Computed values

Within PET-MAD-S 1.6 (machine-learned potential), ScInN2 (P-4m2) is found to have a mean atomic volume of 15.1 Å³/atom.